Simulation summary

Formula & Space group & Case & Method & Cell volume per atom [A^3/atom] \\
\hline
triclinic C14H12BrN5O2 & P-1 & - & r2SCAN+rVV10 & 10.1 \\
rhombohedral Zn3Al & R-3m & +1.5% biaxial strain in the (0001) plane & GGA-PBEsol & 15.0 \\
CdMn5Al4As4Se6 & R3m & - & r²SCAN & 24.4 \\
tetragonal Ti5NbC3N3 & P4mm & - & r²SCAN & 10.0 \\